Computed values

Ag6CoF12 [P-1] by hybrid DFT (HSE06) -> theoretical band gap 0.0 eV